Computed values

When Rh (001)/brookite-type TiO2 (110) is calculated with r2SCAN+rVV10 (remark: this method failed a lab check: a work of adhesion's change between two substrates), the work of separation is 1.65 J/m², the work of adhesion (at most twice the metal's surface energy) is 1.65 J/m² and the contact angle is 118 degrees.

When Cu3Au (100) [Pm-3m]/GdTaO4 (001) [P2/c] is calculated with r2SCAN+rVV10 (remark: this method failed a lab check: work of separation), the work of separation is 1.12 J/m².

We ran r²SCAN on Cs2AgYF6 (Fm-3m) and found that its electron effective mass is 0.55 m_e.

When HfPdZn4 (P6/mmm) is calculated with r²SCAN, the permittivity at 633 nm (ε1) is -1.5 and the permittivity at 633 nm (ε2) is 16.